compound; space group; case; method; H adsorption energy at an anion site [eV]
monoclinic Sr4Ni3O10 (strontium nickel oxide); P21/c, monoclinic; (100)-oriented surface, on: anion; r²SCAN; -1.53